DFT results

formula  space group  method  result
Ca$_{2}$AsH  P4/mmm  PBE  conventional cell volume (4 atoms) 89.53 Å³
cubic perovskite CsCdCl$_{3}$  -  PBEsol  conventional cell volume 141.3 Å³; number of atoms in the cell 5
Cu$_{2}$GaAlO$_{4}$  P2/m  SevenNet-0 (machine-learned potential)  conventional cell volume 86.31 Å³; number of formula units Z 1; volume per atom 10.79 Å³
Sr$_{2}$Ti$_{13}$O$_{22}$  C2  r2SCAN+U  conventional cell volume (148 atoms) 1680 Å³